r2SCAN+U+rVV10 gives Cs2PbMnCl6 (No. 225) an electron density-of-states effective mass of 1.4 mₑ, a conduction band effective density of states N_c at 300 K of 4.4e+19 cm⁻³, an energy offset of the next same-spin conduction band of 0.32 eV, a hole effective mass m_p* of 1.5 mₑ, a m_h* (DOS) of 3.0 mₑ and a valence-band effective DOS at 300 K of 1.3e+20 cm⁻³.
r2SCAN+rVV10 predicts that TlNpCl6 (No. 163) has an electron density-of-states effective mass of 7.5 mₑ, a conduction band effective density of states N_c at 300 K of 5.2e+20 cm⁻³, an energy offset of the next same-spin conduction band of 0.00 eV, an energy offset to the CBM of the other spin channel of 0.75 eV, a hole effective mass m_p* of 1.9 mₑ and a m_h* (DOS) of 1.1 mₑ.
r2SCAN+rVV10 gives C10H10F4N3NbO (No. 9) an electron density-of-states effective mass of 7.0 mₑ, a conduction band effective density of states N_c at 300 K of 4.6e+20 cm⁻³, a CB1–CB2 separation of 0.00 eV, a hole effective mass m_p* of 9.4 mₑ, a m_h* (DOS) of 10 mₑ and a valence-band effective DOS at 300 K of 8.5e+20 cm⁻³.
r2SCAN+rVV10 predicts that KSrSb (No. 129) has an electron density-of-states effective mass of 0.34 mₑ, a conduction band effective density of states N_c at 300 K of 5e+18 cm⁻³, a CB1–CB2 separation of 0.00 eV, a hole effective mass m_p* of 4.8 mₑ, a m_h* (DOS) of 10 mₑ and a valence-band effective DOS at 300 K of 8.5e+20 cm⁻³.
r2SCAN predicts that MnTiS3 (No. 148) has an electron density-of-states effective mass of 8.3 mₑ, a conduction band effective density of states N_c at 300 K of 6e+20 cm⁻³, an energy offset of the next same-spin conduction band of 0.04 eV, a hole effective mass m_p* of 1.5 mₑ, a m_h* (DOS) of 5.9 mₑ and a valence-band effective DOS at 300 K of 3.6e+20 cm⁻³.
r2SCAN gives LiBiF6 (No. 148) an electron density-of-states effective mass of 1.3 mₑ, a conduction band effective density of states N_c at 300 K of 3.8e+19 cm⁻³, a hole effective mass m_p* of 12 mₑ, a m_h* (DOS) of 33 mₑ, a valence-band effective DOS at 300 K of 4.8e+21 cm⁻³ and a valence-band separation E_v1 − E_v2 of 0.00 eV.
r2SCAN gives Li2OsO5 (No. 9) an electron density-of-states effective mass of 12 mₑ, a conduction band effective density of states N_c at 300 K of 1e+21 cm⁻³, a CB1–CB2 separation of 0.00 eV, a hole effective mass m_p* of 6.9 mₑ, a m_h* (DOS) of 8.8 mₑ and a valence-band effective DOS at 300 K of 6.5e+20 cm⁻³.
r2SCAN gives Rb2KYF6 (No. 14) an electron density-of-states effective mass of 0.54 mₑ, a conduction band effective density of states N_c at 300 K of 1e+19 cm⁻³, a CB1–CB2 separation of 1.66 eV, a hole effective mass m_p* of 48 mₑ, a m_h* (DOS) of 30 mₑ and a valence-band effective DOS at 300 K of 4.1e+21 cm⁻³.